Calculated properties

At the r2SCAN with HSE06 band edges level, the dysprosium self-interstitial in tetragonal DyNbO4 (under the most favorable growth conditions for the defect) shows a defect formation energy with E_F halfway between the VBM and CBM of 2.57 eV. At the r2SCAN with HSE06 band edges level, a nitrogen dopant on an oxygen site in CaGaO(BO3) (space group #37) (Wyckoff 8d, x = 0.2, y = 0.36, z = 0.32, optimal growth conditions for forming this defect) shows a defect formation energy with E_F halfway between the VBM and CBM of 2.66 eV. At the r2SCAN with HSE06 band edges level, a lithium dopant on a calcium site in CaSc2S4 (space group #62) (under the most favorable growth conditions for the defect) (remark: further charges may be stable) shows a defect formation energy with E_F halfway between the VBM and CBM of 0.37 eV. At the r2SCAN+rVV10 with HSE06 band edges level, a barium dopant on a potassium site in KLaS2 (space group #166) (under the most favorable growth conditions for the defect) shows a defect formation energy with E_F halfway between the VBM and CBM of -1.04 eV. According to r2SCAN+rVV10 with HSE06 band edges, a zirconium dopant on a scandium site in ScOCl (space group #59) (under the most favorable growth conditions for the defect) has a defect formation energy with E_F halfway between the VBM and CBM of -0.97 eV. According to r2SCAN with HSE06 band edges, Pd on Ba's site in BaPd(PO4)2 (space group C2/m) (in equilibrium with the phases into which the crystal would decompose) (remark: further charges may be stable) has a defect formation energy with E_F halfway between the VBM and CBM of 1.82 eV. At the r2SCAN with HSE06 band edges level, the gallium self-interstitial in SrGa2O4 (space group #14) (under the most favorable growth conditions for the defect) (remark: further charges may be stable) shows a defect formation energy with E_F halfway between the VBM and CBM of -0.23 eV. According to r2SCAN with HSE06 band edges, a vanadium dopant on a magnesium site in MgCN2 (space group #166) (under the most favorable growth conditions for the defect) has a defect formation energy with E_F halfway between the VBM and CBM of 2.35 eV.